Simulation summary

Formula  Symmetry  Functional  Electron mass in the lightest direction [mₑ]  Electron mass in the heaviest direction [mₑ]  Electrons' distance to the next band at their edge [eV]  Electrons' least distance to the next band, among the states near their edge [eV]  Distance from the electrons' edge to the other spin's [eV]  Hole mass in the lightest direction [mₑ]
orpiment (As$_2$S$_3$)  P2$_1$/c  r²SCAN+rVV10  1.27  2.16  0.30  0.00  0.00  0.55